When Ti7NiSi8 in Pm is calculated with DFT (PBEsol), the cell volume V is 227.7 Å³ and the number of atoms in the cell is 16.

When ZrHfH₄S₄ in C2/m is calculated with r2SCAN+D3(BJ) (remark: doubtful), the unit cell volume is 383.4 Å³ and the number of formula units Z is 2.